First-principles data

Formula & Space group & Theory & E$_{hull}$ [meV per atom] & Cohesion energy [eV atom⁻¹] & Density of states at the Fermi level [per eV per atom] & Unrenormalised electronic heat capacity coefficient [mJ/(mol K²)] & Calculated density [g/cm^3] & DFT+SOC formation energy [eV atom⁻¹] \\
\hline
Sr2Ca3Sn4 & P21/c & r²SCAN & 12 & 3.31 & 0.78 & 16.65 & 4.34 & -0.772 \\